DFT results

triclinic Nb5TaZr2O12 [P1, No. 1] | DFT (r2SCAN) | heat of formation -2.88 eV atom⁻¹
tetragonal ZnAu6Pt [I4/mmm, No. 139] | DFT (r2SCAN) | heat of formation -0.09 eV atom⁻¹
tetragonal Rh5Sc2GeB2 [P4/mbm, No. 127] | DFT (r2SCAN) | heat of formation -0.92 eV atom⁻¹
Ca3GeO5 [P-43m] | MS1 | heat of formation -2.67 eV atom⁻¹
tetragonal TaAsP [P4/nmm, No. 129] | DFT-LDA | heat of formation -0.54 eV atom⁻¹
Ba5Mg2Sb5F [Cmcm] | r2SCAN+rVV10 | heat of formation -1.51 eV atom⁻¹
Ca2GaBi4 [I4/mmm] | r2SCAN+rVV10 | heat of formation -0.47 eV atom⁻¹
trigonal InMn2Cs3Br9 [P-3m1, No. 164] | r2SCAN+U+rVV10 | heat of formation -1.53 eV atom⁻¹
Cu0.65Ag0.35GaTe2 [I-42d], random alloy | r2SCAN+rVV10 | heat of formation -0.31 eV atom⁻¹
Pt2AuIn [P4/mmm] | DFT-LDA | heat of formation -0.34 eV atom⁻¹
triclinic TlHGeF6 [P1, No. 1] | SevenNet-0 (machine-learned potential) | heat of formation -2.12 eV atom⁻¹
orthorhombic InPrBa2Se5 [Cmc21, No. 36] | r2SCAN+rVV10 | heat of formation -1.92 eV atom⁻¹
C15 Rh2Yb | DFT (r2SCAN) | heat of formation -0.64 eV atom⁻¹
orthorhombic CuZr3P [Cmcm, No. 63] | DFT (PBEsol) | heat of formation -0.64 eV atom⁻¹
tetragonal Al6Pt4RhRu [I4/mmm, No. 139] | hybrid DFT (HSE06) | heat of formation -1.15 eV atom⁻¹
orthorhombic NbTaTi2 [Cmcm, No. 63] | DFT (r2SCAN) | heat of formation 0.06 eV atom⁻¹
orthorhombic Ga3ZnZr2 [Fmmm, No. 69] | DFT (r2SCAN) | heat of formation -0.56 eV atom⁻¹
MgHgZn2Se2S2 [Cm] | DFT (r2SCAN) | heat of formation -0.88 eV atom⁻¹
orthorhombic Fe3MgB4 [Cmcm, No. 63] | DFT (r2SCAN) | heat of formation -0.08 eV atom⁻¹
CrB-type NiPr | DFT (PBEsol) | heat of formation -0.27 eV atom⁻¹; vs expt.: formation enthalpy = -56.2 kJ/mol (CrB type)
rhombohedral WOI2 [R-3, No. 148] | r2SCAN+rVV10 | heat of formation -0.82 eV atom⁻¹
zinc blende indium phosphide [F-43m, No. 216] | hybrid DFT (HSE06) | heat of formation -0.34 eV atom⁻¹; vs expt.: formation enthalpy = -88.7 kJ/mol (298 K)
Y6NiPt [Pmc21] | DFT (r2SCAN) | heat of formation -0.48 eV atom⁻¹
cubic Sn2Rh [Fm-3m, No. 225] | MACE-MPA-0 (machine-learned potential) | heat of formation -0.43 eV atom⁻¹
orthorhombic GaTa3 [Cmcm, No. 63] | DFT (r2SCAN) | heat of formation -0.18 eV atom⁻¹
orthorhombic AlCo3Mo2 [Cmmm, No. 65] | DFT (r2SCAN) | heat of formation 0.02 eV atom⁻¹
monoclinic C8H4Br2O2 [C2/c, No. 15] | rev-vdW-DF2 (remark: doubtful: it includes the strain energy of another functional's geometry) | heat of formation -0.11 eV atom⁻¹
hexagonal WZr7B16 [P6/mmm, No. 191] | DFT (r2SCAN) | heat of formation -0.94 eV atom⁻¹
tetragonal Ga3Y6Ca2Si [I4mm, No. 107] | SevenNet-l3i5 (machine-learned potential) (remark: doubtful: it relaxed to a cell whose proportions differ from the given one's by over 8%) | heat of formation -0.43 eV atom⁻¹
cubic IrW3 [Pm-3n, No. 223] | DFT (PBEsol) | heat of formation -0.03 eV atom⁻¹
rhombohedral MnNi3Mg3O8 [R-3m, No. 166] | r2SCAN+U | heat of formation -2.11 eV atom⁻¹
rhombohedral Al4In3As4P3 [R3m, No. 160] | DFT (r2SCAN) | heat of formation -0.51 eV atom⁻¹